PET-OMat-S (machine-learned potential) gives Cs2AuInH6 (Cm) a lowest optical phonon at the zone centre (negative if imaginary) of 33.76 cm⁻¹.